Compound  Symmetry  Method  Result
Ba₂ErInS₅  #36  r2SCAN+rVV10  unit cell volume 946.1 Å³; number of atoms in the cell 36
TiSiC₂  #186  DFT-LDA  unit cell volume 91.57 Å³; number of atoms in the cell 8
BaSr  #194  r2SCAN meta-GGA  unit cell volume 248.2 Å³; number of formula units Z 2
GaAl2Sb3  Cc  r2SCAN+rVV10  unit cell volume (24 atoms) 694.6 Å³
RhH  #225  r2SCAN meta-GGA  unit cell volume (8 atoms) 64.96 Å³
Ba₂SrCa  #99  optB88-vdW  unit cell volume 219.6 Å³; number of formula units Z 1
CrMn₆P₄  #187  r2SCAN meta-GGA  unit cell volume (Z = 1) 137.8 Å³; volume per atom 12.53 Å³
Li₂CaThSe₄  #6  r2SCAN meta-GGA  unit cell volume (8 atoms) 216.0 Å³